When the (012) surface of C13H7NF4 [P-1] is calculated with r²SCAN+rVV10, the surface energy σ is 0.12 J/m².

When cubic ScZr₃O [Pm-3m] is calculated with r2SCAN meta-GGA, the volume per atom is 18.9 A^3/atom.

We ran r2SCAN meta-GGA on trigonal Ti₂N (dititanium nitride) [P-3m1] and found that its lowest Γ-point phonon frequency excluding acoustic modes (imaginary reported as negative) is 197.9 cm-1.

When rhombohedral Mn₃Te₈ [R-3] is calculated with HSE06 hybrid DFT, the calculated single-spin-channel band gap is 1.62 eV.

When silicon-site zinc (Zn_Si) in rutile-type silica (1 in every 8 substituted) is calculated with r2SCAN meta-GGA, the lattice parameter a is 4.233 Å, the unit cell dimension c is 2.711 Å, the mean distance between the dopant and its 6 nearest neighbours is 1.937 Å and the volumetric strain based on volume per atom is 3.915 %.

When rhombohedral Y₈GeSb₄Se₃ [R-3m] is calculated with r²SCAN+rVV10, the Ge-site V_zz is -0.83 ×10²¹ V/m², the Ge-site field-gradient asymmetry parameter is 0.00, the Ge quadrupolar coupling constant C_Q (absolute value) is 3.94 MHz, the highest zero-field quadrupole resonance frequency of the Ge nuclei is 0.657 MHz, the Se-site V_zz is 2.94 ×10²¹ V/m² and the Se-site field-gradient asymmetry parameter is 0.74.

We ran r²SCAN+rVV10 on monoclinic Au₄In₂Bi₃ [C2/m] and found that its resistivity × MFP, worst axis is 20.5 ×10⁻¹⁶ Ω m².

When trigonal CsAgAl₂Cl₈ [P-3] is calculated with r²SCAN+rVV10, the volume per atom is 26.9 A^3/atom.

When hcp magnesium is calculated with LAK (remark: without LO-TO splitting), the highest Γ-point phonon frequency is 261 cm-1. Experimentally, Mg (P63/mmc) has a highest zone-centre phonon of 7.23 THz (hcp, 290 K, Γ3+ mode, from force-constant fit to measured phonon data).

We ran r2SCAN meta-GGA on monoclinic BaSn(AsO₄)₂ [C2/m] and found that its energy above the ground-state hull is 0.0 meV atom⁻¹, its cohesive energy (E_coh) is 4.73 eV/atom, its crystal density is 4.86 g/cc and its formation energy with SOC is -1.917 eV/atom.

When tetragonal Tl₂ZnSnTe₄ [I-42m] is calculated with r²SCAN+rVV10, the energy above the ground-state hull is 0.0 meV atom⁻¹, the cohesive energy (E_coh) is 2.86 eV/atom, the crystal density is 7.26 g/cc and the formation energy with SOC is -0.335 eV/atom.

We ran r2SCAN meta-GGA on trigonal Ba₃CeHf₂O₉ [P-3m1] and found that its density-of-states mass of conduction electrons is 39 m_0, its conduction band effective density of states N_c at 300 K is 6.2e+21 cm^-3, its energy separation to the next conduction band is 0.27 eV, its m_h* is 2.1 m_0, its DOS effective mass m*_DOS (holes) is 4.4 m_0 and its effective density of states in the valence band at 300 K is 2.3e+20 cm^-3.

We ran r2SCAN meta-GGA on monoclinic Gd₂WO₆ [P2/c] and found that its phonon cutoff frequency is 846 cm-1, its highest Γ-point LO phonon wavenumber is 844 cm-1, its DOS-weighted average phonon frequency ω_av is 348 cm-1, its Debye temp. (from avg. phonon frequency) is 668 K, its max. phononic bandgap width is 32 cm-1 and its zero-point energy is 64.7 meV atom⁻¹.

When monoclinic CaPuO₄ [C2/m] is calculated with HSE06 hybrid DFT, the volume per atom is 12.4 A^3/atom.

When holes in Sr3AlSb3 [Cmce] is calculated with HSE06 + SOC, the S (600 K, doping 1e+18 cm⁻³) is 555 μV/K, the S (600 K, doping 1e+19 cm⁻³) is 359 μV/K and the S (600 K, doping 1e+20 cm⁻³) is 174 μV/K.

We ran r2SCAN meta-GGA on FeIr2Cu [C2/m] and found that its net magnetic moment μ is 0.00 μ_B/atom.